Computed values

orthorhombic Al₂PSb (space group Fdd2) by HSE06 -> conventional cell volume 782.4 Å³, number of formula units Z 8
rock-salt tantalum(IV) carbide (space group Fm3̄m) by r²SCAN -> volume of the conventional unit cell (Z = 4) 88.85 Å³